TaNb2B6 (space group P6/mmm), (10-10) surface plane, outermost layer B (out of 3 B), subsurface B (out of 3 B) and TaNb2 and, on the other side, outermost layer 2 B (out of 3 B), subsurface 2 B (out of 3 B) and TaNb2 / r²SCAN / mean surface energy γ 3.13 J m⁻² / mean tensile surface stress averaged over in-plane directions 2.2 N/m
SrPdGe3 (space group I4mm), (001) surface plane, outermost layer a half layer of Sr, subsurface Ge and, on the other side, outermost layer a half layer of Sr, subsurface Pd / r²SCAN / mean surface energy γ 1.01 J m⁻² / mean tensile surface stress averaged over in-plane directions 0.1 N/m
Ba2GaSn3 (space group Cm), (100) surface plane, outermost layer Ba, subsurface Ga and, on the other side, outermost layer Ba, subsurface Sn / r²SCAN / mean surface energy γ 0.74 J m⁻² / mean tensile surface stress averaged over in-plane directions 0.2 N/m
SrNb4O6 (space group P4/mmm), (101) surface plane, outermost layer Sr (out of SrNb), subsurface O (out of NbO2) and NbO2 and, on the other side, outermost layer NbO (out of NbO2), subsurface Nb (out of SrNb), NbO2 and SrNb / r²SCAN / mean surface energy γ 1.51 J m⁻² / mean tensile surface stress averaged over in-plane directions 2.2 N/m
Ba2SrIrO6 (space group C2/m), (11-1) surface plane, outermost layer O, subsurface 2 Ba and, on the other side, outermost layer O, subsurface SrIrO2 / r²SCAN / mean surface energy γ 0.96 J m⁻² / E − E_VBM of occupied surface states 0.18 eV / mean tensile surface stress averaged over in-plane directions 0.5 N/m
HgGa4P4Se (space group R3m), (0001) surface plane, outermost layer a half layer of Hg, subsurface P and, on the other side, outermost layer a half layer of Hg, subsurface Se / r²SCAN / mean surface energy γ 0.76 J m⁻² / mean tensile surface stress averaged over in-plane directions 0.9 N/m
Na4Si23 (space group Pm-3n), (111) surface, ending in Si over Na and 3 Si and, on the other side, ending in Si over 3 Si / r²SCAN / mean surface energy γ 0.84 J m⁻² / mean tensile surface stress averaged over in-plane directions -0.2 N/m
BiTe2Br4 (space group P-1), (010) surface plane, outermost layer Te, subsurface Br and, on the other side, outermost layer Br, subsurface BiBr / r²SCAN+rVV10 / mean surface energy γ 0.23 J m⁻² / E − E_VBM of occupied surface states 0.21 eV / mean tensile surface stress averaged over in-plane directions 0.0 N/m
Ti2InN (space group P63/mmc), (10-10) surface plane, outermost layer 2 N, subsurface Ti2In and, on the other side, outermost layer Ti2In, subsurface Ti2In / r²SCAN / mean surface energy γ 1.98 J m⁻² / mean tensile surface stress averaged over in-plane directions 0.7 N/m
BaPtSb (space group P-6m2), (10-10) surface plane, outermost layer a half layer of Pt, subsurface Sb and, on the other side, outermost layer a half layer of Pt, subsurface Ba / r²SCAN+rVV10 / mean surface energy γ 1.12 J m⁻² / mean tensile surface stress averaged over in-plane directions 0.0 N/m
Nb3S5 (space group P1), (100) surface plane, outermost layer S, subsurface S, Nb and S and, on the other side, outermost layer NbS, subsurface S and NbS / r²SCAN / mean surface energy γ 0.92 J m⁻² / mean tensile surface stress averaged over in-plane directions 0.7 N/m
Y3ScAl8 (space group R3m), (01-12) surface plane, outermost layer 2 Y, subsurface 2 Al and, on the other side, outermost layer 6 Al, subsurface YSc / r²SCAN / mean surface energy γ 1.40 J m⁻² / mean tensile surface stress averaged over in-plane directions 1.6 N/m
YRuO3 (space group Pnma), (010) surface plane, outermost layer YO, subsurface O and, on the other side, outermost layer O, subsurface Ru / r²SCAN / mean surface energy γ 1.72 J m⁻² / mean tensile surface stress averaged over in-plane directions 2.3 N/m
MgPd4Cu3 (space group P4/mmm), (101) surface plane, outermost layer MgCu, subsurface 2 Pd and, on the other side, outermost layer 2 Pd, subsurface 2 Cu / r²SCAN / mean surface energy γ 1.83 J m⁻² / mean tensile surface stress averaged over in-plane directions 1.6 N/m
Mn7Pd9 (space group I4/mmm), (101) surface plane, outermost layer Mn2Pd2, subsurface 2 Pd and, on the other side, outermost layer 2 Pd, subsurface 2 Mn / r²SCAN / mean surface energy γ 1.82 J m⁻² / mean tensile surface stress averaged over in-plane directions 1.0 N/m
Ir4Si5 (space group P21/m), (001) surface, ending in Si over Si and 2 Ir and, on the other side, ending in Si over Ir / r²SCAN / mean surface energy γ 1.98 J m⁻² / mean tensile surface stress averaged over in-plane directions -0.3 N/m